First-principles data

Crystal	Symmetry	System	Theory	Remark	Result
Cd3ZnSe4	P-43m	holes	HSE06+SOC	-	maximum power factor per unit relaxation time (PF/τ) at 300 K 6.9 ×10¹⁰ W/(m K² s); maximum power factor per unit relaxation time (PF/τ) at 600 K 24 ×10¹⁰ W/(m K² s); maximum power factor per unit relaxation time (PF/τ) at 900 K 50 ×10¹⁰ W/(m K² s)
Ag4SiO4	P42/n, No. 86	n-type carriers	r2SCAN+SOC	The undoped crystal's own electrons and holes change the coefficient by 10 μV/K or more up to 10¹⁸ per cm³ at 900 K, and the second set's often at heavier doping and lower temperature too. Those values hang on the gap, and on giving electrons and holes the same relaxation time. r2SCAN usually makes a gap too narrow. HSE06 gives these bands a gap of 1.84 eV	maximum power factor per unit relaxation time (PF/τ) at 300 K 3.9 ×10¹⁰ W/(m K² s); maximum power factor per unit relaxation time (PF/τ) at 600 K 11 ×10¹⁰ W/(m K² s); maximum power factor per unit relaxation time (PF/τ) at 900 K 19 ×10¹⁰ W/(m K² s)
SrB2C2	I4/mcm, No. 140	n-type carriers	r2SCAN+SOC	The undoped crystal's own electrons and holes change the coefficient by 10 μV/K or more up to 10¹⁸ per cm³ at 600 K and up to 10¹⁹ at 900 K, and the second set's often at heavier doping and lower temperature too. Those values, of which some even have their sign reversed, hang on the gap, and on giving electrons and holes the same relaxation time. r2SCAN usually makes a gap too narrow. HSE06 gives these bands a gap of 0.85 eV	highest power factor normalised by the relaxation time at 600 K with a Seebeck coefficient of magnitude no less than 100 microvolts per K 23 ×10¹⁰ W/(m K² s)
MgZn2S3	Imm2, No. 44	n-type carriers	r2SCAN+SOC	-	maximum power factor per unit relaxation time (PF/τ) at 300 K 1.9 ×10¹⁰ W/(m K² s); maximum power factor per unit relaxation time (PF/τ) at 600 K 5.3 ×10¹⁰ W/(m K² s); maximum power factor per unit relaxation time (PF/τ) at 900 K 9.6 ×10¹⁰ W/(m K² s)
K2PdP2	Cmcm, No. 63	n-type carriers	HSE06+SOC	-	maximum power factor per unit relaxation time (PF/τ) at 300 K 29 ×10¹⁰ W/(m K² s); maximum power factor per unit relaxation time (PF/τ) at 600 K 53 ×10¹⁰ W/(m K² s); maximum power factor per unit relaxation time (PF/τ) at 900 K 68 ×10¹⁰ W/(m K² s)
HoSF	P4/nmm, No. 129	p-type transport	HSE06	-	maximum power factor per unit relaxation time (PF/τ) at 300 K 16 ×10¹⁰ W/(m K² s); maximum power factor per unit relaxation time (PF/τ) at 600 K 34 ×10¹⁰ W/(m K² s); maximum power factor per unit relaxation time (PF/τ) at 900 K 53 ×10¹⁰ W/(m K² s)
Bi14O16(SeO4)5	C2, No. 5	p-type transport	HSE06	The holes are so heavy that they may hop rather than move in bands, which the calculation assumes	maximum power factor per unit relaxation time (PF/τ) at 300 K 4.4 ×10¹⁰ W/(m K² s); maximum power factor per unit relaxation time (PF/τ) at 600 K 5.0 ×10¹⁰ W/(m K² s); maximum power factor per unit relaxation time (PF/τ) at 900 K 5.6 ×10¹⁰ W/(m K² s)
Na5Hf2F13	C2/m, No. 12	n-type carriers	HSE06+SOC	-	maximum power factor per unit relaxation time (PF/τ) at 600 K 8.5 ×10¹⁰ W/(m K² s); maximum power factor per unit relaxation time (PF/τ) at 900 K 13 ×10¹⁰ W/(m K² s)
LaBiF6	Amm2, No. 38	n-type carriers	HSE06+SOC	-	maximum power factor per unit relaxation time (PF/τ) at 300 K 6.8 ×10¹⁰ W/(m K² s); maximum power factor per unit relaxation time (PF/τ) at 600 K 16 ×10¹⁰ W/(m K² s); maximum power factor per unit relaxation time (PF/τ) at 900 K 26 ×10¹⁰ W/(m K² s)
Ba2P2S6	P21/c, No. 14	n-type carriers	HSE06+SOC	-	maximum power factor per unit relaxation time (PF/τ) at 300 K 17 ×10¹⁰ W/(m K² s); maximum power factor per unit relaxation time (PF/τ) at 600 K 25 ×10¹⁰ W/(m K² s); maximum power factor per unit relaxation time (PF/τ) at 900 K 28 ×10¹⁰ W/(m K² s)
Ba3V2S8	R-3m, No. 166	p-type transport	r2SCAN+SOC	-	maximum power factor per unit relaxation time (PF/τ) at 300 K 15 ×10¹⁰ W/(m K² s); maximum power factor per unit relaxation time (PF/τ) at 600 K 36 ×10¹⁰ W/(m K² s); maximum power factor per unit relaxation time (PF/τ) at 900 K 49 ×10¹⁰ W/(m K² s)
YIrSi3	I4mm, No. 107	p-type transport	r2SCAN+SOC	The undoped crystal's own electrons and holes change the coefficient by 10 μV/K or more up to 10²¹ per cm³ at 300 K, up to 10²¹ at 600 K and up to 10²¹ at 900 K, and the second set's often at heavier doping and lower temperature too. Those values hang on the overlap, and on giving electrons and holes the same relaxation time. HSE06 gives these bands no gap	maximum power factor per unit relaxation time (PF/τ) at 300 K 0.14 ×10¹⁰ W/(m K² s); maximum power factor per unit relaxation time (PF/τ) at 600 K 0.44 ×10¹⁰ W/(m K² s); maximum power factor per unit relaxation time (PF/τ) at 900 K 0.81 ×10¹⁰ W/(m K² s)